Simulation summary

[r2SCAN+rVV10] SnGe₃S₄ (Pm): m_h* at 3° from [10−1] = 2.5 m0, hole effective mass perpendicular to that direction = 0.68 m0
[DFT (r2SCAN)] LaPd₂O₄ (I4₁/a): net magnetic moment μ = 0.06 Bohr magnetons per atom
[DFT (r2SCAN)] Zr₃Se₄ (C2/m): bulk modulus B = 75.4 GPa
[r2SCAN+rVV10] KNi₄Sc₁₆Ge₄Te₁₆ (P2/m): bulk modulus B_0 = 46 GPa